{"formula": "Ba12SrCa3Ru8O36", "sg": "#164", "xc": "r²SCAN", "strontium electric field gradient (V_zz) [×10²¹ V/m²]": -6.61, "EFG asymmetry parameter η at the Sr site": 0.00, "magnitude of e²qQ/h at the Sr site [MHz]": 48.8, "highest zero-field quadrupole resonance frequency of the Sr nuclei [MHz]": 8.13}
{"formula": "Ho3Cu3Sb4", "sg": "#220", "xc": "r²SCAN", "copper electric field gradient (V_zz) [×10²¹ V/m²]": 0.45, "EFG asymmetry parameter η at the Cu site": 0.00, "magnitude of e²qQ/h at the Cu site [MHz]": 2.42, "highest zero-field quadrupole resonance frequency of the Cu nuclei [MHz]": 1.21, "antimony electric field gradient (V_zz) [×10²¹ V/m²]": -16.6, "EFG asymmetry parameter η at the Sb site": 0.00}